First-principles data

When rubidium actinium neptunium sulfide (Rb2Ac2NpS6) in #12 is calculated with r2SCAN+rVV10, the Np 5f orbital occupancy per atom is 3.9, the centre of gravity of the occupied Np 5f states with respect to the top of the valence band is -0.63 eV, the S 3p orbital occupancy per atom is 4.7 and the centre of gravity of the occupied S 3p states with respect to the top of the valence band is -1.65 eV.

When manganese iron germanide (MnFeGe2) in #4 is calculated with r²SCAN, the average volume per atom is 13.7 Å^3/atom.

When Ba8P4Sb in #216 is calculated with r2SCAN+rVV10 (remark: elastically unstable), the elastic stiffness C11 is 19.2 GPa, the elastic stiffness C12 is 20.7 GPa and the elastic stiffness C44 is 6.4 GPa.

When Rh2CuSb in Fm-3m is calculated with r²SCAN, the lightness (L*) is 74, the CIE a* is 6, the CIE b* is 10 and the chroma C* is 11.

When NdMnSbO in P4/nmm (at 600 K) is calculated with r²SCAN, the lattice component of thermal conductivity (κ_l) is 2.9 W/m-K, the isotope-pure lattice thermal conductivity (LTC) is 3.0 W/m-K, the polycrystalline lattice thermal conductivity (100 nm grain size) is 2.3 W/m-K, the phonon thermal diffusivity D_ph is 1.5 mm²/s, the constant-volume heat capacity is 1.93 MJ/(m³ K) and the anharmonic phonon linewidth as a percentage of phonon frequency (weighted by heat capacity) is 2.7.

We ran r²SCAN on Hf4PtAl intermetallic in #97 and found that its density of electronic states at ε_F is 0.92 per eV per atom.

We ran derived from HSE06, and from the study of self-trapping (r2SCAN, with the carrier's self-interaction removed), with any spin-orbit correction on zircon-type LaO4V and found that its calculated band gap (including any spin-orbit correction) minus the self-trapped electron level depth is 3.21 eV.

When C6H8F12N4Ta2 in #14 is calculated with r2SCAN+rVV10, the energy above the ground-state hull is 92 meV/atom, the cohesive energy per atom is 5.07 eV per atom, the mass density is 3.46 g cm⁻³ and the heat of formation with spin-orbit effects included is -1.582 eV per atom.

When MgPdSn3 intermetallic in #12 is calculated with r²SCAN, the real part of the relative permittivity at 633 nm is -11 and the dielectric loss factor ε″ at 633 nm wavelength is 32.

When palladium gold oxide (PdAu2O4) in #130 is calculated with r²SCAN, the avg. on-site spring constant k of Pd is 381 N/m, the avg. on-site spring constant k of Au is 405 N/m and the avg. on-site spring constant k of O is 241 N/m.

We ran HSE06 with spin–orbit coupling on conduction electrons in lead oxide (PbO2) in #62 and found that its thermopower at 300 K for a doping level of 1e+18 cm⁻³ is -223 μV K⁻¹, its thermopower at 300 K for a doping level of 1e+19 cm⁻³ is -82 μV K⁻¹ and its thermopower at 300 K for a doping level of 1e+20 cm⁻³ is -22 μV K⁻¹.

When a lead vacancy defect in B10O21Pb6 in #2 (site 2i at 0.34 0.14 0.7, in the growth that favours it most) is calculated with r2SCAN with HSE06 band edges (remark: further charges may be stable), the ΔE_f(q = -1) with the Fermi energy at the VBM is 3.92 eV and the ΔE_f(q = -2) with the Fermi energy at the VBM is 5.29 eV.

We ran r2SCAN with HSE06 band edges on magnesium on the zinc site in magnesium zinc sulfide (Mg3ZnS4) in #215 (in the growth that favours it most) and found that its ΔE_f(q = +2) with the Fermi energy at the VBM is 0.54 eV, its ΔE_f(q = 0) with the Fermi energy at the VBM is -0.05 eV and its ΔE_f(q = -1) with the Fermi energy at the VBM is 4.93 eV.

When C6H6Br2O3 in #15 is calculated with HSE, the calculated VBM–CBM gap is 4.08 eV.

When monoclinic As2Se3 in P21/c is calculated with r2SCAN+rVV10, the incompressibility is 21 GPa. Experiment gives As2Se3 (amorphous) a bulk modulus of 14.37 GPa (298 K, adiabatic).

We ran r²SCAN on erbium platinum germanide (ErPtGe2) in #71 and found that its shear modulus μ is 55.4 GPa, its Young's modulus is 145 GPa, its Poisson coefficient is 0.31, its mass density is 11.1 g cm⁻³, its bulk modulus −V(∂P/∂V) is 126 GPa and its A_U is 0.60.

When potassium silver magnesium chloride (K3AgMg2Cl9) in #12 is calculated with r2SCAN+rVV10, the density of states effective mass for electrons is 1.2 mₑ, the effective density of states in the conduction band at 300 K is 3.5e+19 cm^-3, the ΔE to next CB (same spin) is 0.17 eV, the hole mass is 2.2 mₑ, the effective hole mass for density of states calculations is 4.1 mₑ and the valence-band effective DOS at 300 K is 2.1e+20 cm^-3.

We ran r²SCAN on BCa2Ge2Ir2 in #12 and found that its reflectance dip wavelength is 510 nm and its reflectivity at the dip is 36 %.

When FrO8S2V in #147 is calculated with r2SCAN with spin–orbit coupling, the spin-only saturation magnetization μ₀M_s is 0.12 T.

When YSc2 in R-3m is calculated with r²SCAN, the ħω_p (intraband, unscreened) is 2.45 eV, the lowest principal unscreened plasma frequency is 1.39 eV, the lowest-energy plasmon is 12.56 eV, the plasmonic quality factor −ε_1/ε_2 at 633 nm is 0.11, the solar absorptance of an opaque sample is 44 % and the luminous transmittance T_lum for a 10 nm thin film is 27 %.

When titanium on the tantalum site in barium tantalum oxide (BaTa2O6) in #162 is calculated with r2SCAN with HSE06 band edges (remark: further charges may be stable), the number of unpaired electrons in the +1 charge state is 0.00, the number of unpaired electrons in the -1 charge state is 0.00 and the number of unpaired electrons in the -2 charge state is 1.

We ran r2SCAN+U on Mn2O4Si olivine and found that its stabilisation energy of spiral magnetic order with respect to the lowest-energy collinear order is 0.0 meV per magnetic atom, its spin-spiral twist rate q is 0 ° per nm and its angular deviation δθ from collinearity for the nearest twisted spin pair in the magnetic spiral is 0.00 degrees.

When francium terbium telluride (FrTbTe2) in #166 is calculated with r2SCAN+rVV10, the valence-band separation E_v1 − E_v2 is 0.00 eV.

We ran r²SCAN on barium cobalt gold phosphide (BaCoAuP) in #129 and found that its shear modulus μ is 32.8 GPa, its Young's modulus is 85.9 GPa, its Poisson coefficient is 0.31, its mass density is 8.22 g cm⁻³, its bulk modulus −V(∂P/∂V) is 74.4 GPa and its A_U is 1.2.

When Bi6MoO12 in R-3 is calculated with r2SCAN with spin–orbit coupling, the intrinsic S_aa(900 K) is 269 μV K⁻¹ and the Seebeck coefficient S_c of the undoped material at 900 K is -358 μV K⁻¹.

We ran r²SCAN on AgAl3 intermetallic in #2 and found that its worst-axis resistivity scaling figure of merit ρ_0 × λ is 9.35 ×10⁻¹⁶ Ω m².

We ran r²SCAN on Mo3GaB3 in Imm2 and found that its near-Fermi-level density of states (DOS, window half-width ≈ 0.4 eV) is 0.356 states/eV per atom.

We ran r²SCAN on calcium magnesium palladium germanide (Ca2MgPd4Ge3) in #115 and found that its reflectance dip wavelength is 400 nm and its reflectivity at the dip is 33 %.

We ran r2SCAN+rVV10 on the (102) surface of AgGa5Se8 in P-42m (remark: from the mean of two unlike faces) and found that its surface semi-local DFT ionization potential (IP) is 5.54 eV and its semilocal electron affinity χ = E_vac − E_C is 4.64 eV.

When Zr4AuSnC2 in P-6m2 is calculated with r²SCAN, the density of electronic states at ε_F is 0.56 per eV per atom.

We ran r²SCAN on the (001) face of zirconium ruthenium phosphide (ZrRuP) in #62 (top layer Ru, then P) and found that its directionally averaged tensile surface stress is 1.8 N/m.

We ran r2SCAN+U on LiCaVF6 in P312 and found that its conduction-band effective mass along c is 29 mₑ.